Calculated properties

## PdAu$_6$Zn$_5$ in Cmmm, no. 65
DFT-r2SCAN results
formation enthalpy: -0.24 eV/atom

## CuMnFeO$_4$ in P4$_1$22, no. 91
r2SCAN+U results
incompressibility: 169 GPa

## W$_3$Cr$_{13}$ in Amm2, no. 38
DFT-r2SCAN results
⟨q$_{Bader}$⟩(W): -0.57 e
⟨q$_{Bader}$⟩(Cr): 0.13 e

## RaPbCl$_4$ in P4/mmm, no. 123
r2SCAN+rVV10 shifted to the HSE06 gap results
refractive index extrapolated to infinite wavelength: 1.88
optical permittivity ε$_{opt}$: 3.54
589 nm refractive index: 1.93
optical anisotropy Δn in the long-wavelength limit: 0.008
optical anisotropy Δn (589 nm): 0.010
Abbe number (ν$_d$): 28

## NbFe$_3$Ga$_2$ in C2/m, no. 12
DFT-r2SCAN results
Fe–Ga nearest-neighbor distance: 2.49 Å
Nb–Fe nearest-neighbor distance: 2.57 Å

## Sc$_3$Al$_5$O$_{12}$ in Ia$\bar{3}$d, no. 230
r2SCAN + SOC results
r2SCAN band gap with spin-orbit coupling: 4.53 eV

## TiFeRhGa in F$\bar{4}$3m, no. 216, at 300 K
DFT-r2SCAN results
phonon thermal conductivity: 20 W/m·K
lattice thermal conductivity without isotope scattering: 22 W/m·K
lattice thermal conductivity at a grain size of 100 nm: 14 W/m·K
thermal diffusivity due to phonons: 7.1 mm²/s
ρc_v: 2.89 MJ/(m³ K)
specific-heat-weighted anharmonic phonon linewidth in percent of frequency: 0.32

## SrSn(PO4)2 in C2/c, interstitial H, in the growth that favours it most
r2SCAN with HSE06 band edges results
formation energy at the VBM for charge state +1: -2.04 eV
formation energy at the VBM for charge state 0: 2.67 eV
formation energy at the VBM for charge state -1: 6.37 eV

## Ba$_2$Au$_4$Sn$_3$Sb in C222, no. 21, Ba-site Cs, 1 in 6
SG4 results
remark: doubtful: it includes the strain energy of another functional's geometry
energy of substitution: 2.12 eV

## Ag2ZnO2 in Ibam
DFT-PBEsol results
formation enthalpy: -0.52 eV/atom

## HfMo2O8 in P-3m1, -1.2% biaxial strain in the (0001) plane
vdW-DF2 results
V/N: 17.2 A^3/atom

## Sc$_5$ZrRu$_6$ in C2/m, no. 12, Sc-site Y (site 3 of 3), 1 in 10
DFT-PBEsol results
mean density of states in a window of roughly ±0.4 eV centred on E$_F$: 0.797 states/eV per atom

## Hg$_3$In$_2$Se$_6$ in R3, no. 146
r2SCAN+rVV10 results
formation energy relative to the convex hull: 22 meV atom⁻¹
cohesive energy of the solid: 2.59 eV/atom
mass per unit volume: 6.83 g/cc
E$_{form}$ (SOC): -0.444 eV/atom

## Ag$_2$As$_2$O$_7$ in C2/c, no. 15
DFT-HSE06 results
largest unsigned sphere-projected magnetic moment among silver sites: 0.51 Bohr magnetons

## LiCd$_2$GaTe$_4$ in I$\bar{4}$2m, no. 121
DFT-HSE06 results
net spin moment: 0.00 μB per atom

## AuInAs2 in P2/m
DFT-r2SCAN results
calculated bandgap energy: 0.00 eV